First-principles data

orthorhombic YTcSi2 [Cmcm] by DFT-r2SCAN -> total magnetic moment per formula unit 0.00 μB
monoclinic CsLiZn3O4 [Cm] by DFT-HSE06 -> total magnetic moment 0.00 μB per formula unit
monoclinic ScTaS4 [P2/m] by r²SCAN+rVV10 -> magnetic moment per formula unit 0.00 μB
Rb4MgF6 [R-3c] by r²SCAN+rVV10 -> magnetic moment 0.00 μB/formula unit
orthorhombic WRuCoPt [Pmmm] by DFT-r2SCAN (remark: another spin order may be lower) -> total magnetic moment per formula unit 1.25 μB
orthorhombic RbTlTe3 [Imm2] by DFT-r2SCAN -> net magnetic moment 0.00 μB per formula unit
rhombohedral Ba3(PO4)2 [R-3m] by r²SCAN+rVV10 -> total magnetic moment per formula unit 0.00 μB
cubic Ra2CaMoO6 [Fm-3m] by DFT-HSE06 -> magnetic moment 0.00 μB/formula unit
tetragonal Fe8Si [I4/mmm] by DFT-HSE06 -> magnetic moment 21.62 μB per formula unit
cubic BaIrO3 [Pm-3m] by rev-vdW-DF2 -> magnetic moment per formula unit 0.00 μB
orthorhombic ZrTiNi [Imma] by DFT-r2SCAN -> total magnetic moment 0.00 μB per formula unit
monoclinic PdFe4Pt2 [Cm] by DFT-r2SCAN (remark: another spin order may be lower) -> net moment 13.01 μB/formula unit
Fe2NiSi [P4/mmm] by r²SCAN+SOC -> total magnetic moment 5.18 μB/formula unit
orthorhombic Tm5Mg2S8 [Immm] by DFT-r2SCAN (remark: 4f moments left out) -> net moment 0.00 μB/formula unit
trigonal Ni2P2O7 [P-31m] by r²SCAN+U -> magnetic moment per formula unit 0.00 μB
cubic WMn2Ga [Fm-3m] by mBEEF -> total spin moment per formula unit 4.96 μB